First-principles data

LDA run on triclinic Pt₂Nb₂S₄TeSe₃ [P1, No. 1] finished: density of states within about 0.4 eV of the Fermi energy = 0.488 states/eV per atom
r²SCAN run on orthorhombic Cu₂Sr₃Si₃ [Cmcm, No. 63] finished: average volume per atom = 23.8 Å3/atom
r²SCAN run on Ca2MgPd3As4 [P-4m2] finished: position of the reflectivity dip = 480 nm, reflectance at the local minimum of the reflection spectrum = 28 %
r²SCAN run on Zr4InAsN2 [P-6m2] finished: enthalpy of formation = -1.37 eV per atom
r2SCAN + SOC run on Pt3In7 [Im-3m], electrons (remark: The undoped crystal's own electrons and holes change the coefficient by 10 μV/K or more up to 10²¹ per cm³ at 300 K, up to 10²¹ at 600 K and up to 10²¹ at 900 K, and the second set's often at heavier doping and lower temperature too. Those values, of which some even have their sign reversed, hang on the overlap, and on giving electrons and holes the same relaxation time. HSE06 gives these bands no gap) finished: Seebeck coefficient (1e+18 cm⁻³ doping, 600 K) = -2 μV/K, Seebeck coefficient (1e+19 cm⁻³ doping, 600 K) = -2 μV/K, Seebeck coefficient (1e+20 cm⁻³ doping, 600 K) = -1 μV/K, Seebeck coefficient (1e+21 cm⁻³ doping, 600 K) = 2 μV/K
PBEsol run on rhombohedral TlCdAsSe [R3m, No. 160] finished: enthalpy of formation = -0.17 eV per atom
r²SCAN run on orthorhombic Al₂NiSc [Cmcm, No. 63] finished: enthalpy of formation = -0.69 eV per atom
r2SCAN+rVV10 run on CsCdBr3 [P63/mmc] finished: modulus of rigidity = 5.3 GPa, tensile modulus = 14.5 GPa, negative ratio of transverse to axial strain = 0.36, density ρ = 4.79 g/cm³, bulk modulus (K) = 17.9 GPa, universal anisotropy index (5G_V/GR + KV/KR − 6) = 9.5 [expt.: shear modulus 4.5 GPa (single crystal, G44=G55, approximate), density 4.77 g/cm³ (hexagonal)]
r²SCAN run on orthorhombic Cu₂CaO₄ [Pmna, No. 53] finished: compression modulus = 90 GPa
r2SCAN+rVV10 run on Ge(110) [Fd3̄m]/NaCl(100) [Fm3̄m] stack, fit 2 finished: work of separation = 0.227 J/m2, smallest cross-interface atomic separation = 3.04 angstrom, interface dipole barrier = 0.347 eV
r²SCAN run on Cu3PO4 [I-42m] finished: average volume per atom = 11.2 Å3/atom
r²SCAN run on beta-La2WO6 [P212121], (001) surface, ending in O over O and 2 O finished: calculated forbidden gap width at the crystal surface = 3.54 eV
PBEsol run on IrSb3 [Im-3], -1.6% biaxial strain in the (111) plane finished: minimum optical phonon frequency ω_min at the Γ point (imaginary modes negative) = 79.65 cm^-1, average κL at 300 K = 18.14 W/(m K), phonon thermal conductivity perpendicular to the c-axis at 300 K = 18.20 W/(m K), phonon thermal conductivity along the c-axis at 300 K = 18.02 W/(m K), isotropic average of the lattice thermal conductivity tensor at 300 K in the absence of isotopic disorder = 18.30 W/(m K) [expt.: unstrained IrSb3 (skutterudite, Im-3): thermal conductivity 16 W/(m K) (approximate value), thermal conductivity 16 W/(m K) (298 K, lattice part), thermal conductivity 9 W/(m K) (300 K)]
HSE06 run on beta-Si₃N₄, complex formed by phosphorus at the silicon position and a silicon-on-nitrogen antisite defect (remark: P_Si–Si_N(+2) can rearrange into a lower defect; the host may rearrange around P_Si–Si_N(+2); P_Si–Si_N(0) can rearrange into a lower defect; P_Si–Si_N can rearrange into a lower defect) finished: trap level Et − Ev (2+/0) = 2.01 eV, trap depth Ec − Et (2+/0) = 3.76 eV
LDA run on rocksalt YTe [Fm3̄m, No. 225], (100) surface plane finished: vacuum work function = 3.37 eV
r²SCAN run on Y3Zn [Immm] finished: average volume per atom = 27.8 Å3/atom